DFT results

W4La2SiGe3C2 [I4mm]
functional: PBEsol
unit cell volume: 395.4 Å³
number of atoms in the cell: 24